Computed values

SevenNet-0 (machine-learned potential) predicts that CuCoRu (P-3m1) has a cell volume V (Z = 2) of 74.56 Å³ and a volume per atom of 12.43 Å³.